crystal	space group	method	result
InAl3As2P2	C2	GFN1-xTB (tight binding)	unit cell volume 360.0 Å³; number of formula units Z 2; volume per atom 22.50 Å³
TiAuZn₂	F4̄3m, no. 216	r2SCAN meta-GGA	unit cell volume 245.5 Å³; number of atoms in the cell 16
KTlGe	P6̄m2, no. 187	r2SCAN meta-GGA	volume of the unit cell 100.6 Å³; number of formula units Z 1
ZnBeS₂	Pmn2₁, no. 31	r2SCAN meta-GGA	cell volume (Z = 2) 134.8 Å³